Calculated properties

Compound  Symmetry  Theory  Conventional cell volume [Å³]  Number of atoms in the cell
CH<sub>7</sub>N<sub>7</sub>O<sub>4</sub>  P-1  r2SCAN+rVV10  337.1  38